Calculations on the (110) surface of tetragonal Sc2PdCu [P4/mmm, no. 123] (9.2 Å film) with r2SCAN (remark: doubtful) yield a density of states within about 0.2 eV of the Fermi level of 0.717 states/eV per atom.
Calculations on cubic TaMoW2 [Fm-3m, no. 225] with LAK yield a density of states within about 0.2 eV of the Fermi level of 0.378 states/eV per atom.
Calculations on LaNiO3 [R-3c] (-1.2% uniaxial strain along [1-100]) with HSE06 (remark: doubtful: the cells may differ in a second way, such as a distortion that only some of them made, so their differences needn't come from the stated change) yield a density of states within about 0.2 eV of the Fermi level of 0.220 states/eV per atom, an energy relative to the unstrained cell of -0.491 meV/atom and a uniaxial stress, positive in tension of -1.282 GPa.
Calculations on the (100) surface of monoclinic Au5In2 [C2/c, no. 15] (13.1 Å film) with HSE06 (remark: doubtful) yield a density of states within about 0.2 eV of the Fermi level of 0.279 states/eV per atom.
Calculations on tetragonal CdInN [P4/nmm, no. 129] with HSE06 yield a density of states within about 0.2 eV of the Fermi level of 0.108 states/eV per atom.
Calculations on cubic ScOs2 [Fd-3m, no. 227] (on the lattice of NpOs2) with WC yield a density of states within about 0.2 eV of the Fermi level of 1.041 states/eV per atom.
With vdW-DF3-opt1, we obtain for rhombohedral BaPtGe2 [R-3m, no. 166] a density of states within about 0.2 eV of the Fermi level of 0.374 states/eV per atom and a mean Fermi velocity of 5.936 10⁵ m/s.
Calculations on the (110) surface of tetragonal SrCa2Al [P4mm, no. 99] (5.4 Å film) with r2SCAN (remark: doubtful) yield a density of states within about 0.2 eV of the Fermi level of 0.884 states/eV per atom.
Calculations on trigonal PdAg2CuIn2 [P3m1, no. 156] with LDA yield a density of states within about 0.2 eV of the Fermi level of 0.261 states/eV per atom.
With r2SCAN, we obtain for the (110) surface of tetragonal FeCo2Al3 [P4/mmm, no. 123] (8.0 Å film) a density of states within about 0.2 eV of the Fermi level of 0.393 states/eV per atom, a spin polarisation near the Fermi level of -1.47 % and a largest spin moment on one atom of 2.614 μB.
Calculations on orthorhombic Ni5Ag3 [Fmmm, no. 69] (-3.6% uniaxial strain along [100]) with TM yield a density of states within about 0.2 eV of the Fermi level of 1.113 states/eV per atom, a spin polarisation near the Fermi level of -66.43 % and a largest spin moment on one atom of 0.563 μB.
With vdW-DF3-opt1, we obtain for orthorhombic MgNaN [Ama2, no. 40] a density of states within about 0.2 eV of the Fermi level of 0.252 states/eV per atom.
With r2SCAN, we obtain for hexagonal Pd2BiTe [P-6m2, no. 187] a density of states within about 0.2 eV of the Fermi level of 0.479 states/eV per atom, a mean Fermi velocity of 6.233 10⁵ m/s, a shear modulus (Hill average) of 26.15 GPa, a Young's modulus (Hill average) of 72.25 GPa, an elastic constant C11 of 133.4 GPa and an elastic constant C12 of 96.17 GPa.
With LDA (VWN), we obtain for cubic CaAg2La [Fm-3m, no. 225] (on the lattice of CaMg2La) a density of states within about 0.2 eV of the Fermi level of 0.970 states/eV per atom and a mean Fermi velocity of 3.686 10⁵ m/s.
With v2-sregTM, we obtain for cubic trichromium silicide [Pm-3n, no. 223] (-3.6% biaxial strain in the (110) plane) a density of states within about 0.2 eV of the Fermi level of 0.643 states/eV per atom.
Calculations on tetragonal AgCu2Pt [I-4m2, no. 119] with r2SCAN yield a density of states within about 0.2 eV of the Fermi level of 0.318 states/eV per atom, a Drude plasma energy (mean over directions) of 6.715 eV, a Drude plasma energy (in the basal plane) of 6.753 eV, a Drude plasma energy (along c) of 6.639 eV, a resistivity times mean free path, ρλ (mean over directions) of 9.659 10⁻¹⁶ Ω m² and a resistivity times mean free path, ρλ (in the basal plane) of 9.631 10⁻¹⁶ Ω m².
Calculations on hexagonal TiNiGe [P-62m, no. 189] with N12 yield a density of states within about 0.2 eV of the Fermi level of 0.655 states/eV per atom.
With PBEsol, we obtain for monoclinic La2Au2CuPt3 [Cm, no. 8] (+1.2% biaxial strain in the (001) plane) (remark: doubtful) a density of states within about 0.2 eV of the Fermi level of 0.359 states/eV per atom.
With GAM, we obtain for NbW4Mo5 [P4/mmm] (remark: doubtful) a density of states within about 0.2 eV of the Fermi level of 0.548 states/eV per atom.
Calculations on anti-CdI2-type dititanium oxide (+0.5% uniaxial strain along [0001]) with PBEsol yield a density of states within about 0.2 eV of the Fermi level of 0.366 states/eV per atom, a mean Fermi velocity of 3.707 10⁵ m/s, an energy relative to the unstrained cell of 0.255 meV/atom and a uniaxial stress, positive in tension of 1.451 GPa.
With PBEsol, we obtain for tetragonal La2Ni2In [P4/mbm, no. 127] (+3.6% biaxial strain in the (100) plane, other dimensions held) a density of states within about 0.2 eV of the Fermi level of 0.751 states/eV per atom, an energy relative to the unstrained cell of 25.71 meV/atom and a mean in-plane stress, positive in tension of 4.922 GPa.
Calculations on cubic V6AlSn [Pm-3, no. 200] with WC yield a density of states within about 0.2 eV of the Fermi level of 1.776 states/eV per atom.
With r2SCAN, we obtain for rhombohedral NaCu3Se2 [R-3m, no. 166] (on the lattice of NaCu3Te2) a density of states within about 0.2 eV of the Fermi level of 0.242 states/eV per atom.
Calculations on orthorhombic Ti3Au2NiInAl2 [Amm2, no. 38] (on the lattice of Ti3Ir2NiInAl2) with PBEsol yield a density of states within about 0.2 eV of the Fermi level of 0.763 states/eV per atom.
With PBEsol, we obtain for the (001) surface of cubic WRu12 [Im-3, no. 204] (7.1 Å film) a density of states within about 0.2 eV of the Fermi level of 1.222 states/eV per atom.
With MS-PBEl, we obtain for orthorhombic Lu2NiIrAl4 [Amm2, no. 38] (-1.5% biaxial strain in the (010) plane) a density of states within about 0.2 eV of the Fermi level of 0.531 states/eV per atom.
Calculations on ZrAg6Al [P4/mmm] with LDA yield a density of states within about 0.2 eV of the Fermi level of 0.428 states/eV per atom.
With r2SCAN, we obtain for orthorhombic TaNbCo [Fmmm, no. 69] a density of states within about 0.2 eV of the Fermi level of 0.835 states/eV per atom, a Drude plasma energy (mean over directions) of 3.567 eV and a resistivity times mean free path, ρλ (mean over directions) of 12.83 10⁻¹⁶ Ω m².
With r2SCAN, we obtain for rhombohedral Ba2PtNi3 [R-3m, no. 166] (-2% uniaxial strain along [0001]) a density of states within about 0.2 eV of the Fermi level of 0.428 states/eV per atom, an energy relative to the unstrained cell of 1.737 meV/atom and a uniaxial stress, positive in tension of -1.559 GPa.
Calculations on HfTiN2 [Pmma] (on the lattice of HfMoN2) with mBEEF yield a density of states within about 0.2 eV of the Fermi level of 0.419 states/eV per atom.
Calculations on trigonal Co2AlSi2 [P-3m1, no. 164] (+3% biaxial strain in the (0001) plane, other dimensions held) with MS-PBEl yield a density of states within about 0.2 eV of the Fermi level of 0.337 states/eV per atom, an energy relative to the unstrained cell of 25.97 meV/atom and a mean in-plane stress, positive in tension of 10.77 GPa.
Calculations on orthorhombic SrCaAuZn [Amm2, no. 38] with r2SCAN yield a density of states within about 0.2 eV of the Fermi level of 0.631 states/eV per atom, a mean Fermi velocity of 4.382 10⁵ m/s, a Drude plasma energy (mean over directions) of 4.020 eV and a resistivity times mean free path, ρλ (mean over directions) of 18.91 10⁻¹⁶ Ω m².